Calculated properties

Stillinger-Weber (force field) predicts that hexagonal CdTe has a volume of the unit cell (Z = 2) of 135.9 Å³ and a volume per atom of 33.98 Å³. PET-OMat-S (machine-learned potential) gives CuCo3Ni2 in Amm2 a unit cell volume of 131.7 Å³ and a number of formula units Z of 2. r2SCAN+rVV10 gives K2NiF4-type Ba2SnO4 a volume of the unit cell of 228.1 Å³, a number of atoms in the cell of 14 and a volume per atom of 16.29 Å³. hybrid DFT (HSE06) predicts that hcp Tb in P63/mmc has a unit cell volume (2 atoms) of 67.36 Å³ and a volume per atom of 33.68 Å³.